| formula | space group | system | theory | remark | result |
|---|---|---|---|---|---|
| In7 S10 | R32, #155 | - | r2SCAN+rVV10 | - | density of states effective mass for electrons 0.30 m0; N_C (300 K) 4.1e+18 per cm³; energy of the next conduction band above the lowest one 0.82 eV; valence-band hole effective mass 6.2 m0; m_dh* 7.4 m0; valence band effective density of states N_v at 300 K 5.1e+20 per cm³ |
| La2Ru5B4 | Fmmm | - | r2SCAN | - | reflectance trough wavelength 550 nm; reflectance at the dip minimum 43 % |
| Ba4 Bi3 F17 | P1, #1 | - | r2SCAN | - | Bi–F nearest-neighbor distance 2.27 Å; Ba–F nearest-neighbor distance 2.62 Å; F–F nearest-neighbor distance 2.82 Å |
| CaBe2Ge2-type GdIr2Si2 | - | - | r2SCAN | - | lightness in the CIE L*a*b* color space 74; a* value 3; b* coordinate in CIELAB colour space 2; chroma in the CIE L*a*b* colour space 4 |
| As2 O9 Zr2 | Cmce, #64 | at 300 K | r2SCAN | - | median mean free path of heat carriers 11 nm; median phonon group velocity (heat-carrying modes) 2.9 km/s; median phonon scattering time for heat-carrying modes 2.9 ps |
| I-42d ZnCN2(100) on I4/mcm KN3(112) | - | - | r2SCAN+rVV10 | - | W_sep 0.56 J m⁻²; shortest interatomic distance across the interface 2.07 Å; interfacial dipole energy 1.30 eV |
| film of NiAl(110) on B-terminated VB2(0001) (aluminium diboride type) | - | - | r2SCAN+rVV10 | - | W_sep 3.59 J m⁻²; min(W_sep, 2γ_metal) 3.59 J m⁻²; contact angle 37 deg; interfacial distance 1.81 Å |
| perovskite SrBiO3 | - | at 300 K | r2SCAN | - | a-axis phonon thermal conductivity κ_ph 1.9 W/m-K; b-direction phonon thermal conductivity k_ph 1.8 W/m-K; κ_L,c 1.9 W/m-K |
| cubic SrZrO3(100)/cubic KBr(100) heterojunction | - | - | r2SCAN+rVV10 with HSE06 band edges | - | barrier height for holes going from SrZrO3 to KBr 0.52 eV; barrier height for electrons going from KBr to SrZrO3 -0.15 eV |
| Cd1 Pt3 | R-3m, #166 | - | MS-PBEl | - | DOS near E_F (about ±0.4 eV) 0.796 states/eV per atom |
| Ce1 Na1 O2 | I41/amd, #141 | - | r2SCAN+U | - | formation enthalpy -3.0 eV/atom |
| Al1 Cu3 Ni2 | P3m1, #156 | - | HISS | doubtful | magnetization M 0.2 μB per atom |
| monoclinic BiS2(10-1) grown on orthorhombic Sr2PdO3(101) | - | - | r2SCAN+rVV10 | - | W_sep 1.30 J m⁻²; shortest interatomic distance across the interface 2.16 Å; interfacial dipole energy 2.56 eV |
| ordered Cd0.5Zn0.5O | R-3m, #166 | - | r2SCAN | - | elastic shear modulus 54 GPa; Young's modulus 147 GPa |
| Al3 Fe1 | P42/mnm, #136 | V_Fe center, in the growth that favours it most | r2SCAN with HSE06 band edges | - | defect formation energy with E_F halfway between the VBM and CBM 1.95 eV |
| Eu2 P2 Zn1 | Cmc21, #36 | - | r2SCAN | - | plasma energy 0.69 eV; root-mean-square Fermi velocity 1.92 ×10⁵ m/s; ρ_0λ product 218 ×10⁻¹⁶ Ω m²; lowest plasma frequency ω_p 0.47 eV; largest intraband plasma frequency 0.97 eV; ρλ product along the best axis 119 ×10⁻¹⁶ Ω m² |
| Cu3 Mg2 Sr2 Zn12 | R-3m, #166 | spin-orbit: if heavy | r2SCAN | - | r2SCAN square-wire resistivity ρ (w = 8 nm, T = 300 K, any SOC correction included) 31.7 uOhm cm |
| Sc2PaMoO8 | Cmmm | - | r2SCAN | - | E above hull 72 meV per atom; cohesive energy 6.87 eV/atom; D_calc 5.98 g cm⁻³; heat of formation with spin-orbit effects included -3.316 eV/atom |
| Cl1 Hf1 I3 | P63mc, #186 | - | rev-vdW-DF2 | - | formation enthalpy -1.3 eV/atom |
| N7 Nb1 Ti3 Zr3 | Cm, #8 | - | PBEsol | - | DOS near E_F (about ±0.4 eV) 0.386 states/eV per atom |
| Fe3 H6 O14 S2 Tl1 | R-3m, #166 | - | r2SCAN+U | - | u_rms of S along c at 298 K 0.075 Å; rms thermal displacement of S atoms normal to the c axis at 298 K 0.088 Å; u_rms of O along c at 298 K 0.105 Å; rms thermal displacement of O atoms normal to the c axis at 298 K 0.106 Å |
| Ba3 Ge1 O5 | P-43m, #215 | - | DD-RSH-CAM | - | theoretical E_gap 5.2 eV |
| Ni5SnS2 | I4/mmm | - | r2SCAN+rVV10 | - | R at λ = 450 nm 58 %; R at λ = 550 nm 56 %; R at λ = 633 nm 60 %; R at λ = 650 nm 60 % |
| NbGaGe | Cmcm | - | r2SCAN | - | size of the Ga NMR quadrupolar coupling C_Q 12.2 MHz; highest ν_NQR(Ga) 6.42 MHz; zz component of the Ge electric-field-gradient tensor in its principal axis system 15.8 ×10²¹ V/m²; EFG asymmetry parameter η at the Ge site 0.25; size of the Ge NMR quadrupolar coupling C_Q 74.7 MHz; highest ν_NQR(Ge) 12.4 MHz |